DFT-r2SCAN run on HfZrTa2Si2 (space group Fmm2) finished: unit cell volume (24 atoms) = 413.5 Å³